Calculated properties

Cu2GeTe3 (P1) by r2SCAN+rVV10 -> unit cell volume 633.8 Å³, number of formula units Z 4
InAl2BP4 (#38) by HSE06 hybrid DFT -> volume of the unit cell 308.7 Å³, number of atoms in the cell 16